Simulation summary

We ran hybrid DFT (HSE06) on Ba2NiMnO6 (R-3m) and found that its HSE06 band gap is 0.00 eV.

When CdPd2F6 (P21212) is calculated with hybrid DFT (HSE06), the HSE06 band gap is 3.58 eV.

When CaMn4O8 (Cm) is calculated with hybrid DFT (HSE06), the HSE06 band gap is 2.60 eV.

In the lab, NiCl2 (R-3m) shows a band gap of 4.7 eV. We ran hybrid DFT (HSE06) on CdCl2-type NiCl2 (R-3m) and found that its HSE06 band gap is 4.24 eV.

When SrLaCuFeO5 (Pmm2) is calculated with hybrid DFT (HSE06), the HSE06 band gap is 2.76 eV.

When lithium iron(III) oxide (Pmc21) is calculated with hybrid DFT (HSE06), the HSE06 band gap is 4.73 eV.

When Eu2BN2I (R-3m) is calculated with hybrid DFT (HSE06), the HSE06 band gap is 1.78 eV.

We ran hybrid DFT (HSE06) on RuMoBr6 (Pmm2) and found that its HSE06 band gap is 1.22 eV.